At the r2SCAN level, Li7Ba2Zn (I4/mmm) shows a unit cell volume of 575.0 Å³ and a number of atoms in the cell of 20.